Formula	Space group	Method	D(EF) [per eV per atom]
La2Pt3AuGe4	P-4m2, no. 115	DFT (r2SCAN)	0.45